Computed values

[SOGGA] Ag2CdGeSe3Te (#8): calculated energy band gap = 0.00 eV
[r2SCAN+rVV10] Sb(0001) on SnO2(100) (rutile structure) (remark: this method failed a lab check: a work of adhesion's change between two substrates): W_sep = 0.42 J m⁻², W_adh (upper limit 2 × metal surface energy) = 0.42 J m⁻²
[DFT (PBEsol)] La-Ta-Nb-Cu compound LaTaNbCu2 (#119), lattice fixed to that of LaTaNbIr2: average DOS within approximately ±0.2 eV of the Fermi level = 1.301 states/eV per atom
[r2SCAN with HSE06 band edges] BaP10 (Cmc21), P vacancy, site 4a at 0 0.45 0.94, in the growth that favours it most (remark: further charges may be stable): E_f(q = +1, EF = E_VBM) = -0.07 eV, E_f(q = 0, EF = E_VBM) = 1.59 eV, E_f(q = -1, EF = E_VBM) = 2.37 eV
[optB88-vdW] delafossite CoPdO2: formation energy per atom = -1.07 eV per atom
[r2SCAN+rVV10] BaCO3 (101)/CaPdF6 (01-12) stack: W_sep = 0.88 J m⁻², minimum atom–atom distance between film and substrate = 2.30 Å, interfacial dipole = -1.89 eV
[DFT (r2SCAN)] La3MnN5 (lanthanum manganese nitride) (#140): La 5d PDOS at EF (states/eV/La atom) = 0.11, La 4f PDOS at EF (states/eV/La atom) = 0.039, Mn 3d PDOS at EF (states/eV/Mn atom) = 1.19, N 2p PDOS at EF (states/eV/N atom) = 0.29
[DFT (r2SCAN)] Sr2MgPt3Sb4 (strontium magnesium platinum antimonide) (#115): worst-axis ρ0λ = 46.6 ×10⁻¹⁶ Ω m²
[DFT (PBEsol)] TiMoCN (#157): wavenumber of the lowest-lying optical phonon at the Brillouin zone centre (negative if imaginary) = 174.1 cm^-1, e-ph resistivity at 300 K (I ∥ ab) = 121.6 μΩ cm, phonon-limited resistivity along the c axis at 300 K = 64.30 μΩ cm, λ = 0.858, electron mean free path λ (300 K) = 2.085 nm
[DFT (r2SCAN)] Sn3O4 (tin oxide) (#135): mean force-constant self-term for Sn = 246 N/m, mean force-constant self-term for O = 176 N/m
[DFT (r2SCAN)] CuAuIn (Imma): plasma frequency ωp = 6.55 eV, r.m.s. Fermi speed = 9.71 ×10⁵ m/s, ρλ = 11.8 ×10⁻¹⁶ Ω m², smallest principal plasma frequency = 6.09 eV, Drude plasma energy (maximum over directions) = 6.78 eV, ρλ product along the best axis = 11.0 ×10⁻¹⁶ Ω m²
[DFT (r2SCAN)] ScHfCoRh (F-43m): net spin moment = 0.26 Bohr magnetons per atom